Computed values

formula  space group  functional  remark  magnetic moment [μB per formula unit]
YBO3  P21/c, no. 14  PBE  -  0.00
KFeF3  I4/mcm, no. 140  vdW-DF-C09  other calculations of this phase find no net moment  4.0
LaNi2Rh3H6  P3m1, no. 156  r²SCAN  -  0.00
Tl3InCl4  Pmmn, no. 59  r²SCAN+rVV10  -  0.00
InAlTe2IBr  P3m1, no. 156  r²SCAN+rVV10  -  0.00
ScHfTiC2  P-3m1, no. 164  r²SCAN  the magnetic order is undecided  0.1
HfTaZr2Fe8  P3m1, no. 156  RPBE  another spin order may be lower  11.00
Mg2HfIr2  I4/mmm  r²SCAN  -  0.00